When Co3YO6 (C2/m) is calculated with r2SCAN+U, the volume of the unit cell is 215.6 Å³ and the number of formula units Z is 2. We ran r2SCAN+U on Nd4V5Si4O22 (P-1) and found that its volume of the unit cell (35 atoms) is 407.4 Å³. When Cd2ZnO3 (Cc) is calculated with MACE-MPA-0 (machine-learned potential), the volume of the unit cell (Z = 4) is 366.3 Å³. We ran DFT-PBEsol on Ba2SrNBi (P4/mmm) and found that its volume of the unit cell is 155.8 Å³, its number of formula units Z is 1 and its volume per atom is 31.16 Å³. When Al2In3As5 (I-4m2) is calculated with AM05, the volume of the unit cell is 529.8 Å³ and the number of atoms in the cell is 20. When InScO3 (P3m1) is calculated with DFT-r2SCAN, the volume of the unit cell is 59.12 Å³ and the number of formula units Z is 1. When PtTiSi (F-43m) is calculated with r2SCAN+rVV10, the volume of the unit cell is 200.6 Å³, the number of atoms in the cell is 12 and the volume per atom is 16.72 Å³. When MnGeO3 (R3c) is calculated with rigid-ion Morse (force field) (remark: not the ground state; doubtful), the volume of the unit cell (hexagonal axes, 30 atoms) is 298.8 Å³. When Al4Sr (Fmmm) is calculated with DFT (LDA), the volume of the unit cell (Z = 4) is 421.3 Å³. When ZrCsBrCl6 (P-1) is calculated with DFT-r2SCAN, the volume of the unit cell is 306.6 Å³ and the number of formula units Z is 1. When RhFe3As8 (P2/m) is calculated with DFT-r2SCAN, the volume of the unit cell (Z = 1) is 189.5 Å³ and the volume per atom is 15.79 Å³. When PtAl4Ga (P4/mmm) is calculated with DFT-r2SCAN, the volume of the unit cell is 105.9 Å³ and the number of formula units Z is 1. We ran HSEsol on In4Se3S2 (P21/m) and found that its volume of the unit cell is 471.1 Å³ and its number of formula units Z is 2. We ran DFT-PBEsol on L12 Ni3Mn and found that its volume of the unit cell is 43.03 Å³, its number of atoms in the cell is 4 and its volume per atom is 10.76 Å³. When PdPtRu2 (P4/mmm) is calculated with DFT (LDA), the volume of the unit cell is 55.10 Å³ and the number of formula units Z is 1. When Ga6ZnNi4Ge2 (R-3m) is calculated with DFT-r2SCAN, the volume of the unit cell (hexagonal axes, 39 atoms) is 562.8 Å³. When CmPt2 (Fd-3m) is calculated with DFT-r2SCAN, the volume of the unit cell is 457.4 Å³ and the number of atoms in the cell is 24. When MnCs3O3 (P2_1/c) is calculated with PBE+U, the volume of the unit cell (28 atoms) is 696.6 Å³. When Pb5SSe4 (Immm) is calculated with PET-MAD-S 1.6 (machine-learned potential), the volume of the unit cell (20 atoms) is 580.4 Å³. When rock-salt RbF is calculated with RPBE+D3, the volume of the unit cell (Z = 4) is 204.0 Å³. When Co3YB2 (P6/mmm) is calculated with MACE-MPA-0 (machine-learned potential), the volume of the unit cell (6 atoms) is 65.03 Å³. We ran r2SCAN+U on Cr3B7O13Cl (F-43c) and found that its volume of the unit cell (Z = 8) is 1778 Å³. We ran MS-PBEl on Ag2Au (Immm) and found that its volume of the unit cell (Z = 2) is 102.4 Å³. We ran DFT-PBEsol on MoNi2Si3 (R3m) and found that its volume of the unit cell (hexagonal axes, Z = 3) is 243.5 Å³. We ran PBE0 on Rb2HfF6 (R-3) and found that its volume of the unit cell (hexagonal axes, 27 atoms) is 801.4 Å³. We ran SOGGA11 on AgPtMn2 (F222) and found that its volume of the unit cell (Z = 4) is 256.6 Å³. When VMn2OF5 (P1) is calculated with r2SCAN+U, the volume of the unit cell (9 atoms) is 111.5 Å³. We ran DFT (LDA) on TiO2 (P3221) and found that its volume of the unit cell (9 atoms) is 172.3 Å³. We ran DFT-r2SCAN on HfTi2Mn (F-43m) and found that its volume of the unit cell is 285.0 Å³, its number of atoms in the cell is 16 and its volume per atom is 17.81 Å³. When Zn2SnSiAs3P (P1) is calculated with DFT-HSE06, the volume of the unit cell is 182.7 Å³, the number of formula units Z is 1 and the volume per atom is 22.84 Å³. We ran MACE-MPA-0 (machine-learned potential) on InS (I4/mcm) and found that its volume of the unit cell is 432.0 Å³ and its number of atoms in the cell is 16. We ran DFT-r2SCAN on Zr3C2 (Fddd) and found that its volume of the unit cell is 1259 Å³, its number of formula units Z is 16 and its volume per atom is 15.74 Å³.